Simulation summary

Compound  Symmetry  Case  Method  Enthalpy of formation [eV/atom]  observed
orthorhombic TaSeBr2  Cmcm  -  rev-vdW-DF2  -0.7  -
cubic titanium monocarbide  -  -  vdW-DF-C09  -1.0  formation enthalpy -183.7 kJ/mol (298 K)
tetragonal HoYO2Br2  P4/n  -  r2SCAN+rVV10  -3.3  -
monoclinic La4BC4N  Pm  -  DFT (PBE)  -0.4  -
tetragonal HfTaC2  P4/mmm  1 + 1 superlattice  PET-OMat-S (machine-learned potential)  -0.9  -
hexagonal SnTaSe2  P-6m2  -  r2SCAN+rVV10  -0.7  -
cubic Cs4TcAg3P4  P-43m  -  DFT (r2SCAN)  -0.2  -
cubic MnAuSb  F-43m  -  DFT (r2SCAN)  -0.2  -
triclinic RaThBr6  P-1  -  r2SCAN+rVV10  -2.2  -
π-Mg3FeAl9Si5  -  -  DFT (PBE)  -0.1  -
MgAl2Te4  R-3m  -  r2SCAN+rVV10  -0.7  -
tetragonal MnCo2Ni  P4/mmm  -  DFT (PBEsol)  0.0  -
tetragonal YBi2O4Cl  P4/mmm  -  DFT (PBEsol)  -2.1  -
Ba2ScF7  Immm  -  DFT (r2SCAN)  -4.1  -
Sr3ScAlP4  C2  -  DFT (r2SCAN)  -1.3  -
orthorhombic B3PAsSb  Imm2  -  PET-OMAD-S (machine-learned potential)  0.0  -
Lu2AgBiTe2  P-3m1  -  r2SCAN+rVV10  -0.9  -
Ti2Ni5Pt  Cmcm  -  DFT (PBE)  -0.6  -
hexagonal LiNi2Sn3  P-6m2  -  DFT (r2SCAN)  -0.2  -
YMnNi  C2/m  -  DFT (r2SCAN)  -0.3  -
tetragonal Tl3AlF6 (thallium hexafluoroaluminate)  I4/m  -  r2SCAN+rVV10  -2.7  -
TlIrO4  P2/m  -  vdW-DF3-opt2  -0.7  -
monoclinic NaSiBO4  Pc  -  DFT (PBE)  -2.5  -
tetragonal K4Ba5W7O28  P-4  -  DFT (r2SCAN)  -2.7  -